Compound & Symmetry & Case & Method & Lowest optical phonon at the zone centre (negative if imaginary) [cm⁻¹] \\
\hline
SnHf₂SSe₅ & #156 & +1.6% uniaxial strain along [11-20] & r2SCAN+D3(BJ) & 17.15 \\